formula & symmetry & method & result \\
\hline
Mg₂Cd₃ZnSe₆ & P2/m & SevenNet-0 (machine-learned potential) & conventional cell volume 276.8 Å³; number of formula units Z 1; volume per atom 23.07 Å³ \\
GeSn₃O₈ & Immm & rigid-ion Morse (force field) & conventional cell volume 271.4 Å³; number of formula units Z 2 \\
Zr₃MoC₂N₂ & Cm & GGA-PBEsol & conventional cell volume 186.6 Å³; number of atoms in the cell 16; volume per atom 11.66 Å³ \\
TlAg2VO4 & I-42m & r²SCAN & conventional cell volume 249.9 Å³; number of formula units Z 2 \\
CdO2 & Cmce & r²SCAN & conventional cell volume (Z = 4) 146.3 Å³; volume per atom 12.19 Å³ \\
Ca₂CuAuN & P4/mmm & r²SCAN & conventional cell volume (Z = 1) 91.65 Å³ \\
carbon disulfide & Cmce & rev-vdW-DF2 & conventional cell volume 301.4 Å³; number of formula units Z 4 \\
LiAg₄SbO₄ & P2/c & r²SCAN+rVV10 & conventional cell volume (Z = 2) 255.6 Å³ \\
Cs2LiCoF6 & P-3m1 & MS-B86bl & conventional cell volume 189.2 Å³; number of atoms in the cell 10 \\
Rb₄HCl₂Br & P2/m & vdW-DF3-opt1 & conventional cell volume (8 atoms) 273.3 Å³ \\
cesium hexafluorohafnate & P-3m1 & HSE & conventional cell volume 184.9 Å³; number of formula units Z 1; volume per atom 20.54 Å³ \\
RbAgO & I4/mmm & r²SCAN & conventional cell volume 585.7 Å³; number of atoms in the cell 24; volume per atom 24.40 Å³ \\
Zr₅RuSb₂ & I4/mcm & r²SCAN+rVV10 & conventional cell volume 687.7 Å³; number of formula units Z 4; volume per atom 21.49 Å³ \\
TaNbO₅ & Pm & PET-MAD-S 1.6 (machine-learned potential) & conventional cell volume 96.56 Å³; number of atoms in the cell 7; volume per atom 13.79 Å³ \\
LaPdF₆ & Fm-3m & r²SCAN & conventional cell volume (Z = 4) 654.4 Å³ \\
Ω-U₂Mo & - & r²SCAN & conventional cell volume (3 atoms) 54.15 Å³ \\
palladium monogermanide & P2₁3 & GGA-PBE & conventional cell volume 129.4 Å³; number of atoms in the cell 8 \\
La₂AlTe & Cmcm & r²SCAN & conventional cell volume (Z = 4) 520.2 Å³; volume per atom 32.51 Å³ \\
Rb₂CdCl₂Br₂ & I4/mmm & r²SCAN & conventional cell volume (Z = 2) 467.5 Å³; volume per atom 33.39 Å³ \\
Sr₂Sn & Fm-3m & r²SCAN & conventional cell volume (Z = 4) 514.2 Å³; volume per atom 42.85 Å³ \\
BaSi3 & P63/mmc & r²SCAN & conventional cell volume 187.5 Å³; number of atoms in the cell 8 \\
AuCu3-type MgPd₃ & - & GGA-PBEsol & conventional cell volume 59.70 Å³; number of formula units Z 1; volume per atom 14.92 Å³ \\
K₂LiBi & P6/mmm & r²SCAN & conventional cell volume (Z = 1) 187.0 Å³ \\
silicon diselenide & P-3m1 & LDA & conventional cell volume 61.52 Å³; number of atoms in the cell 3 \\
Na2OsTaO6 & C2/m & r²SCAN+rVV10 & conventional cell volume (20 atoms) 227.0 Å³; volume per atom 11.35 Å³ \\
GaAl₅As₆ & Pmm2 & GGA-PBEsol & conventional cell volume (12 atoms) 273.7 Å³; volume per atom 22.81 Å³ \\
Y₂MgNi₂ & P4/mbm & r²SCAN & conventional cell volume (Z = 2) 202.0 Å³ \\
Zr₃Sn₃Ta₂N₂ & Fmmm & r²SCAN & conventional cell volume 733.7 Å³; number of formula units Z 4; volume per atom 18.34 Å³ \\
BeSiP2 & I-42d & r²SCAN & conventional cell volume (16 atoms) 267.2 Å³; volume per atom 16.70 Å³ \\
V₁₀Mo & C2/m & r²SCAN+D3(BJ)-ATM & conventional cell volume 292.9 Å³; number of atoms in the cell 22 \\
SiGe9 & Cm & GFN1-xTB (tight binding) & conventional cell volume 482.4 Å³; number of atoms in the cell 20 \\
beta-tridymite silica & - & GGA-PBEsol & conventional cell volume 205.6 Å³; number of atoms in the cell 12; volume per atom 17.13 Å³ \\